r2SCAN+rVV10 gives Ga6Al2S9 (P3m1, #156) a cell volume V of 357.9 Å³ and a number of atoms in the cell of 17.
LDA predicts that CsCl-type ScCu has a volume of the conventional unit cell (2 atoms) of 31.91 Å³ and a volume per atom of 15.95 Å³.
r2SCAN+rVV10 predicts that BaIn2Se (P4/mmm, #123) has a conventional cell volume (12 atoms) of 382.0 Å³.
r2SCAN gives Na4PbCe3S8 (R-3m, #166) a unit cell volume (hexagonal axes) of 1180 Å³, a number of formula units Z of 3 and a volume per atom of 24.59 Å³.
HSE06 gives MoPt2Au2 (P-3m1, #164) a conventional cell volume of 80.39 Å³, a number of atoms in the cell of 5 and a volume per atom of 16.08 Å³.
r2SCAN gives Na5InS4 (P-42_1c, #114) a volume of the conventional unit cell (Z = 2) of 498.6 Å³.
PBEsol predicts that Y6ZnHg3In2 (I4mm) has a unit cell volume (24 atoms) of 588.8 Å³.
MACE-MPA-0 (machine-learned potential) predicts that MoW2Rh5 (Amm2, #38) has a cell volume V of 233.8 Å³ and a number of atoms in the cell of 16.
r2SCAN+rVV10 gives HfPtPdAu (I-4m2, #119) a volume of the conventional unit cell of 130.9 Å³ and a number of atoms in the cell of 8.
PET-MAD-S 1.6 (machine-learned potential) predicts that CdZnSSe (R3m, #160) has a volume of the conventional unit cell (hexagonal axes) of 287.9 Å³ and a number of formula units Z of 3.
SevenNet-0 (machine-learned potential) predicts that SrCaCo8Sn4 (I422, #97) has a cell volume of 475.6 Å³ and a number of formula units Z of 2.
r2SCAN gives MgCdSe2 (P4/mmm, #123) a cell volume of 87.66 Å³, a number of formula units Z of 1 and a volume per atom of 21.91 Å³.
rVV10 predicts that NpI3 (Cmcm, #63) has a unit cell volume of 608.6 Å³ and a number of atoms in the cell of 16.
rSCAN predicts that GeSSe (I2_12_12_1, #24) has a unit cell volume of 314.6 Å³ and a number of formula units Z of 4.
PBEsol predicts that ZnGa2Se4 (Fmm2, #42) has a volume of the unit cell (28 atoms) of 657.5 Å³.
PBEsol gives V5Al (C2/m, #12) a unit cell volume (12 atoms) of 159.9 Å³.
r2SCAN predicts that LaAsO3 (P21/m) has a unit cell volume (Z = 2) of 141.9 Å³.
HSE06 predicts that Ba3CaAg4Se2Te2F4 (I4mm, #107) has a conventional cell volume of 736.9 Å³, a number of formula units Z of 2 and a volume per atom of 23.03 Å³.
PET-OMat-S (machine-learned potential) predicts that Zn5SSe4 (R3m, #160) has a unit cell volume (hexagonal axes, 30 atoms) of 687.6 Å³.
r2SCAN predicts that Yb2LuNbO6 (R3) has a unit cell volume (hexagonal axes, 30 atoms) of 396.0 Å³.
PBEsol predicts that Hg2Zn3S5 (R3m, #160) has a unit cell volume (hexagonal axes) of 645.3 Å³ and a number of formula units Z of 3.
r2SCAN predicts that Ta2BeB2 (P4/mbm, #127) has a volume of the conventional unit cell of 108.2 Å³ and a number of atoms in the cell of 10.
r2SCAN gives Hf2NbSb2 (I4/mmm, #139) a volume of the unit cell (Z = 4) of 437.8 Å³.
LDA gives InGaSe2 (C2/c, #15) (remark: doubtful) a volume of the unit cell of 389.2 Å³, a number of formula units Z of 4 and a volume per atom of 24.32 Å³.
r2SCAN+D3(BJ) gives Bi2Te5 (C2/m, #12) a volume of the unit cell of 498.4 Å³ and a number of atoms in the cell of 14.
r2SCAN gives Ni3Cu2Zn4 (C2/m, #12) a cell volume V (Z = 2) of 212.2 Å³ and a volume per atom of 11.79 Å³.
MS2 gives TiNbH4 (P4/mmm) a unit cell volume (6 atoms) of 44.64 Å³ and a volume per atom of 7.439 Å³.
LDA gives Cs6CuAgO2 (P-6m2) a unit cell volume of 348.8 Å³, a number of atoms in the cell of 10 and a volume per atom of 34.88 Å³.
r2SCAN gives TaMn2B4 (Immm, #71) a unit cell volume of 123.3 Å³, a number of formula units Z of 2 and a volume per atom of 8.810 Å³.
r2SCAN predicts that Fe2AsPTe2 (P-1, #2) has a cell volume of 207.1 Å³, a number of formula units Z of 2 and a volume per atom of 17.26 Å³.
PET-MAD-S 1.6+D3(BJ) (machine-learned potential) gives 1T-HfS2 a volume of the unit cell (Z = 1) of 67.09 Å³ and a volume per atom of 22.36 Å³.
r2SCAN gives Pd3Al2Ge4 (I4/mcm) a unit cell volume of 588.2 Å³, a number of formula units Z of 4 and a volume per atom of 16.34 Å³.